{"compound": "triclinic W₃TeO₁₂", "space_group": "P1", "method": "r²SCAN", "VB1–VB2 splitting [eV]": 0.05}
{"compound": "LuAgSSe", "space_group": "R-3m", "method": "r2SCANh", "theoretical direct gap E_g,dir [eV]": 2.522}
{"compound": "monoclinic GaNi₈Sb₂", "space_group": "C2/m", "method": "r²SCAN", "Sb 5s orbital occupancy per atom": 1.6, "centroid of the occupied Sb 5s PDOS (E_F = 0) [eV]": -10.64, "Sb 5p orbital occupancy per atom": 3.6, "centroid of the occupied Sb 5p PDOS (E_F = 0) [eV]": -4.86}
{"compound": "CaCu5-type Fe₅Y", "space_group": "P6/mmm", "method": "r²SCAN", "local magnetic moment on Y [μ_B]": -0.37}